Formula	Space group	Case	Method	Result
MnSc2Se4	No. 12	-	r²SCAN	elastic constant C46 -0.1 GPa
TiNbW2Al12	Pmmm	+0.5% uniaxial strain along [100]	r²SCAN	density of states within about 0.4 eV of the Fermi energy 0.313 states/eV per atom; strain energy 0.233 meV/atom; stress along the uniaxial loading direction (positive for tension) 0.899 GPa
Pd3Au2Sn2	C2/m	-	r²SCAN	first-neighbor distance r(Pd–Sn) 2.71 Å; NN Au–Au separation 2.87 Å
FeGa5	No. 140	point defect Co_Fe, substitution level 1/8	PBEsol+DMFT	largest local d moment surviving at long times in the paramagnet 0.712 Bohr magnetons; largest instantaneous d-shell moment m_inst 1.817 Bohr magnetons
CoGeMg	No. 129	-	r²SCAN	Co NQCC (absolute value) 23.6 MHz; highest pure quadrupole resonance frequency of cobalt 5.05 MHz; Vzz(Ge) -1.81 ×10²¹ V/m²; electric field gradient asymmetry η at the germanium nucleus 0.00; Ge NQCC (absolute value) 8.57 MHz; highest pure quadrupole resonance frequency of germanium 1.43 MHz
KGaP2S7	C2	-	r²SCAN	Ga NQCC (absolute value) 8.82 MHz; highest pure quadrupole resonance frequency of gallium 4.43 MHz; Vzz(P) 3.24 ×10²¹ V/m²; electric field gradient asymmetry η at the phosphorus nucleus 0.25
As3BaMn3	No. 176	-	PBEsol+DMFT	largest local d moment surviving at long times in the paramagnet 0.747 Bohr magnetons; largest instantaneous d-shell moment m_inst 2.121 Bohr magnetons; quasiparticle mass enhancement factor m*/mb 1.859
Hf4WN4	I4/m	-	TPSS	density of states within about 0.2 eV of the Fermi energy 0.176 states/eV per atom